Computed values

W(110)/ZnO(10−10) interface by r²SCAN+rVV10 (remark: this method failed a lab check: a work of adhesion's change between two substrates) → interfacial cleavage energy 2.36 J m-2, work of adhesion (limited to the metal's work of cohesion) 2.36 J m-2, contact angle 113 °
Be(0001)/YF3(010) interface by r²SCAN+rVV10 (remark: this method failed a lab check: a work of adhesion's change between two substrates) → interfacial cleavage energy 0.30 J m-2, work of adhesion (limited to the metal's work of cohesion) 0.30 J m-2, contact angle 148 °
orthorhombic Pb3O4(100)/cubic BAs(110) junction by r²SCAN+rVV10 → work of separation (WoS) 2.31 J m-2, d_min (film–substrate) 1.34 Å, interface dipole potential -0.25 eV
tetragonal HfSiS(001)/tetragonal ZnSnP2(100) junction by r²SCAN+rVV10 (remark: this method failed a lab check: work of separation) → work of separation (WoS) 0.202 J m-2
P63mc BeO(10-10) on Pnma YAlO3(110) by r²SCAN+rVV10 → work of separation (WoS) 1.90 J m-2, d_min (film–substrate) 1.63 Å, interface dipole potential 1.90 eV
tetragonal PbTiO3(210)/SnSe(010) (Cmcm) junction by r²SCAN+rVV10 → work of separation (WoS) 0.73 J m-2, d_min (film–substrate) 2.19 Å, interface dipole potential -0.60 eV
W(110) (Pm-3n)/cubic NdSe(100) junction by r²SCAN+rVV10 → work of separation (WoS) 2.31 J m-2, d_min (film–substrate) 2.63 Å, contact potential across the interface 2.16 eV
cubic LaRh2(100)/monoclinic La2Si2O7(011) junction by r²SCAN+rVV10 (remark: this method failed a lab check: work of separation) → work of separation (WoS) 1.95 J m-2